Calculated properties

r²SCAN with the gap of HSE06, with independent particles run on ordered Ga0.5Al0.5BO3 (R-3, rhombohedral) finished: max. principal optical refractive index extrapolated to zero photon energy = 1.78, single-oscillator energy E0 = 13.7 eV